DFT results

Pt6PdNi2Ca3 in R-3m by r²SCAN -> electric field gradient Vzz at Ni 2.28 ×10²¹ V/m², asymmetry parameter η of the Ni EFG tensor 0.00, Ni quadrupolar coupling constant CQ (absolute value) 8.94 MHz, highest ν_NQR(Ni) 4.47 MHz, electric field gradient Vzz at Pd -11.4 ×10²¹ V/m², asymmetry parameter η of the Pd EFG tensor 0.00
Nb9Co2S6 in P-62m by r²SCAN -> electric field gradient Vzz at Co 2.05 ×10²¹ V/m², asymmetry parameter η of the Co EFG tensor 0.39, Co quadrupolar coupling constant CQ (absolute value) 20.8 MHz, highest ν_NQR(Co) 4.38 MHz
Hf2Mg2SrO7 in I4/mmm by r²SCAN -> electric field gradient Vzz at Sr -2.18 ×10²¹ V/m², asymmetry parameter η of the Sr EFG tensor 0.00, Sr quadrupolar coupling constant CQ (absolute value) 16.1 MHz, highest ν_NQR(Sr) 2.68 MHz, electric field gradient Vzz at Mg 1.60 ×10²¹ V/m², asymmetry parameter η of the Mg EFG tensor 0.00
NiFeV2 in P4/mmm by r²SCAN -> electric field gradient Vzz at Ni -0.51 ×10²¹ V/m², asymmetry parameter η of the Ni EFG tensor 0.00, Ni quadrupolar coupling constant CQ (absolute value) 2.00 MHz, highest ν_NQR(Ni) 1.00 MHz